| crystal | symmetry | theory | energy of formation [eV per atom] |
|---|---|---|---|
| Ga$_{4}$AuAg$_{4}$ | #139 | r2SCAN | 0.0 |
| Pb4P2IBr | P2/m | HSE06 | -0.4 |